Crystal & Space group & System & Functional & Remark & Result \\
\hline
Mg$_2$MnNbN$_4$ & P2/m & - & DFT-r2SCAN & - & g(E$_F$) 0.19 per eV per atom \\
BaSr$_3$Al$_8$ & R3m & - & DFT-r2SCAN & - & absorption cross section per unit volume of a small sphere in water from 400 to 700 nm 18 μm²/μm³; absorption cross section per unit volume of a small sphere in water from 700 to 1350 nm 5.0 μm²/μm³ \\
TiRhSn & Cm & at 300 kelvin & DFT-r2SCAN & - & lattice contribution to the thermal conductivity parallel to a 8.2 W/mK; κ$_L$ along b 9.3 W/mK; lattice thermal conductivity along [001] 6.4 W/mK \\
TaRu2In & Fm-3m & (110) surface, 4.5 Å film & DFT-r2SCAN & - & vacuum work function 4.6 eV \\
2H-NbSe2 & P63/mmc & - & r2SCAN+rVV10 & - & maximum ρλ over the transport axes 63.4 ×10⁻¹⁶ Ω m²; spin polarization of the current 20 % \\
TiTaAl & Pnma & - & DFT-r2SCAN & - & number of electrons in occupied 3d states per Ti atom 2.9; normalized first moment of the occupied Ti 3d projected density of states about E$_F$ -1.35 eV; number of electrons in occupied 5d states per Ta atom 4.2; normalized first moment of the occupied Ta 5d projected density of states about E$_F$ -1.70 eV; number of electrons in occupied 3p states per Al atom 2.4; normalized first moment of the occupied Al 3p projected density of states about E$_F$ -2.57 eV \\
Th2Tl & I4/mcm & (101) surface & DFT-r2SCAN & - & surface energy 1.1 J m-2 \\
Ge$_5$Si$_{11}$ & Cm & gallium atom occupying a germanium lattice site ($\mathrm{Ga_{Ge}}$), 2a position (0.87, 0, 0.06), optimal growth conditions for forming this defect & r2SCAN with HSE06 band edges & - & defect formation energy at mid-gap 0.20 eV \\
YPt$_2$Al$_3$ & P6/mmm & - & DFT-r2SCAN & - & imaginary part of the dielectric constant due to interband transitions at 0.5 eV 98; imaginary part of the dielectric constant due to interband transitions at 0.75 eV 57; imaginary part of the dielectric constant due to interband transitions at 1 eV 32; imaginary part of the dielectric constant due to interband transitions at 1.25 eV 26; imaginary part of the dielectric constant due to interband transitions at 1.5 eV 20; imaginary part of the dielectric constant due to interband transitions at 2 eV 12 \\
SrYFe2O5 & P4/mmm & - & PBEsol+SOC & - & total magnetic moment per atom 0.8 μ_B/atom \\
hexagonal Ti$_3$SiC$_2$(0001)/tetragonal Pr$_2$O$_2$Te(103) & - & - & r2SCAN+rVV10 & this method failed a lab check: work of separation & separation work 2.09 J m-2 \\
WNi$_3$ & P4/mmm & - & DFT-r2SCAN & - & DOS near E$_F$ (about ±0.4 eV) 1.412 states/eV per atom \\
Pd$_6$SnTe$_2$ & I4mm & - & DFT-r2SCAN & - & mean net atomic charge of Pd from Bader analysis -0.20 e; mean net atomic charge of Sn from Bader analysis 0.87 e; mean net atomic charge of Te from Bader analysis 0.18 e \\
Y8P3NTe4 & R-3m & - & DFT-r2SCAN & - & absorption cross section per unit volume of a small sphere in water from 400 to 700 nm 11 μm²/μm³; absorption cross section per unit volume of a small sphere in water from 700 to 1350 nm 12 μm²/μm³ \\
Ag2MgSiTe4 & I-42m & interstitial H, in the growth that favours it most & r2SCAN+rVV10 with HSE06 band edges & - & defect formation energy at mid-gap 1.48 eV \\
HgCdTe$_2$ & P$\bar{4}$m2 & iron atom occupying a cadmium lattice site ($\mathrm{Fe_{Cd}}$), at the defect's most favorable μ limit & r2SCAN+rVV10 with HSE06 band edges & - & formation energy at the VBM for charge state +1 0.08 eV; formation energy at the VBM for charge state 0 0.39 eV; formation energy at the VBM for charge state -1 1.52 eV \\